At the HSE06 level, hydrogen substituting for oxygen (HO) in Y40O60 glass (mean of the individual site values) (remark: this method failed its lab check; a learned potential made the glass) shows an effective correlation energy U (charge 0) of 0.20 eV. According to r2SCAN, La2Pd5Si2 (P4/mmm) has an electrons per atom (filled shells, Si 3p) of 2.9 and a band centre from the Fermi level (filled shells, Si 3p) of -3.28 eV. At the r2SCAN level, YScNi2Al4 (Amm2) shows a reflectance (450 nm) of 51 %, a reflectance (550 nm) of 53 %, a reflectance (633 nm) of 56 % and a reflectance (650 nm) of 57 %. At the HSE06 level, As1 I1 Se1 (P21/c, No. 14) shows a theoretical band gap of 2.0 eV.